DFT results

With r²SCAN, we obtain for Ac2 Pd6 Si1 (space group P4mm) a unit cell volume of 177.3 Å³, a number of formula units Z of 1 and a volume per atom of 19.70 Å³.
With r²SCAN, we obtain for Fe1 Ni4 (space group I4/m) a unit cell volume (Z = 2) of 107.8 Å³.
With r²SCAN, we obtain for I1 In1 O6 Pb1 (space group P312) a unit cell volume of 134.6 Å³ and a number of atoms in the cell of 9.
With LDA, we obtain for Mn1 O3 Zn2 (space group Cm) a unit cell volume (Z = 2) of 139.2 Å³.
Calculations on chalcopyrite lithium aluminum telluride with rSCAN yield a unit cell volume of 482.5 Å³ and a number of atoms in the cell of 16.
With r²SCAN, we obtain for Al3 Ni4 Y2 (space group Cmce) a unit cell volume of 564.1 Å³, a number of formula units Z of 4 and a volume per atom of 15.67 Å³.
With r²SCAN, we obtain for Bi1 H2 I1 La2 (space group P3̄m1) a unit cell volume (6 atoms) of 146.5 Å³ and a volume per atom of 24.41 Å³.
With PET-MAD-S 1.6 (machine-learned potential), we obtain for gallium nitride a unit cell volume of 45.48 Å³ and a number of formula units Z of 2.